Computed values

Task: estimate the BLYP result for cubic BaSnO3 (Pm-3m).
Answer: energy of formation -2.15 eV/atom